Computed values

We ran DFT-r2SCAN on Cr4GaC2S (space group P-6m2) and found that its mean Bader charge (Cr) is 1.17 e, its mean Bader charge (Ga) is -0.45 e, its mean Bader charge (C) is -1.59 e and its mean Bader charge (S) is -1.06 e.
We ran AM05 on AgSe (space group C2/m) and found that its volume is 21 Å³/atom.
We ran r2SCAN with spin–orbit coupling on As2BaCu4 (space group R-3m) (remark: The undoped crystal's own electrons and holes change the coefficient by 10 μV/K or more up to 10²¹ per cm³ at 300 K, up to 10²¹ at 600 K and up to 10²¹ at 900 K, and the second set's often at heavier doping and lower temperature too. Those values, of which some even have their sign reversed, hang on the overlap, and on giving electrons and holes the same relaxation time. r2SCAN can close a real gap) and found that its undoped Seebeck coefficient (300 K) is -5 μV/K.
When CHf2Zn (space group Cmcm) is calculated with DFT-r2SCAN, the volume is 16 Å³/atom.
We ran r2SCAN+rVV10 on BaNd18Te21 (space group P-62m) and found that its formation energy is -1.7 eV/atom.
We ran DFT-r2SCAN on AgIn3Pt4Sr2 (space group P-4m2) and found that its mean Bader charge (Sr) is 1.43 e, its mean Bader charge (Pt) is -1.07 e, its mean Bader charge (Ag) is -0.11 e and its mean Bader charge (In) is 0.51 e.
We ran DFT-r2SCAN on Mn3Ru3ZnP4 (space group P-6m2) and found that its log moment slope with log volume is 1.08 and its hydrostatic bulk modulus is 164 GPa.
We ran DFT-PBEsol on rock salt BiLa and found that its shear modulus is 28 GPa and its Young's modulus is 72 GPa.